cubic Co7 Pt1 [Fm-3m, #225] by phonons alone in PBEsol, with the spins held in order, at 300 K -> electron-phonon resistivity ρe-ph at T = 300 K 4.04 μΩ-cm, electron mean free path due to electron-phonon scattering at 300 K 42.2 nm